Formula; Symmetry; System; Theory; Defect formation energy E^f for a mid-gap Fermi level [eV]
Cd4TeSe3; P-43m; interstitial Se, in the growth that favours it most; r2SCAN+rVV10 with HSE06 band edges; 1.65